## Nb2Ta3 in I4/mmm
PET-MAD-S 1.6 (machine-learned potential) results
volume of the unit cell: 181.8 Å³
number of formula units Z: 2

## Fe2AsPSe2 in P2_1, No. 4
MACE-MPA-0 (machine-learned potential) results
volume of the conventional unit cell (Z = 2): 181.0 Å³

## Cd2Zn2S3Se in Amm2, No. 38
Stillinger-Weber (force field) results
volume of the conventional unit cell (16 atoms): 368.1 Å³

## AlRuCoSi in P2_1, No. 4
r²SCAN results
conventional cell volume: 99.12 Å³
number of formula units Z: 2

## Li9Br7Cl2 in Fm-3m, No. 225
r2SCAN+rVV10 results
volume of the unit cell (Z = 12): 4175 Å³

## PtThGe in P6_3/mmc, No. 194
r²SCAN results
conventional cell volume: 262.0 Å³
number of atoms in the cell: 12

## BaGeAs2O8 in C2/m, No. 12
HSE results
unit cell volume (Z = 2): 340.6 Å³

## OsCu3O6 in Ia-3, No. 206
r2SCAN+U results
unit cell volume: 858.4 Å³
number of atoms in the cell: 80
volume per atom: 10.73 Å³

## Ba2MgS3 in P-3m1
r²SCAN results
volume of the conventional unit cell: 163.9 Å³
number of atoms in the cell: 6

## Zn2NBr in Pnma
HSE results
volume of the unit cell: 294.4 Å³
number of formula units Z: 4

## GaInCu2Se4 in I-4, No. 82
CHGNet 0.3.0 (machine-learned potential) results
conventional cell volume: 383.5 Å³
number of formula units Z: 2

## yttrium(III) fluoride (YF3) in P-3c1, No. 165
r²SCAN results
unit-cell volume (24 atoms): 275.5 Å³
volume per atom: 11.48 Å³

## D019 GaTi3 in P6_3/mmc, No. 194
GGA-PBEsol results
unit cell volume: 125.8 Å³
number of atoms in the cell: 8

## Mg6GeO8 in Fm-3m
GGA-PBEsol results
volume of the conventional unit cell (60 atoms): 596.1 Å³

## CdBa in Pm-3m, No. 221
r2SCAN+rVV10 results
volume of the conventional unit cell (2 atoms): 73.90 Å³
volume per atom: 36.95 Å³

## Na2KH3 in Immm, No. 71
GGA-PBEsol results
unit cell volume (12 atoms): 203.6 Å³

## Ca2InNbO6 in P21/c
GGA-PBE results
unit-cell volume: 256.4 Å³
number of atoms in the cell: 20

## CoVSi in F-43m, No. 216
GGA-PBE results
volume of the conventional unit cell: 158.7 Å³
number of atoms in the cell: 12

## PbGeO4 in Pnc2, No. 30
BLYP+D3(BJ) results
remark: doubtful: it relaxed to a cell whose proportions differ from the given one's by over 8%
volume of the conventional unit cell: 144.5 Å³
number of atoms in the cell: 12

## NiCo2FeN in P4/mmm, No. 123
GGA-PBEsol results
conventional cell volume (Z = 1): 49.82 Å³
volume per atom: 9.964 Å³

## Co2MnY2 in Cmce, No. 64
r²SCAN results
volume of the unit cell: 381.2 Å³
number of atoms in the cell: 20

## AlCuMg in Imma, No. 74
EAM (force field) results
unit cell volume: 201.3 Å³
number of formula units Z: 4
volume per atom: 16.78 Å³

## AgPdV2 in P4/mmm, No. 123
HSE results
unit cell volume: 57.44 Å³
number of atoms in the cell: 4

## CuCo2Ti3 in P4/mmm, No. 123
GGA-PBEsol results
unit cell volume: 78.34 Å³
number of atoms in the cell: 6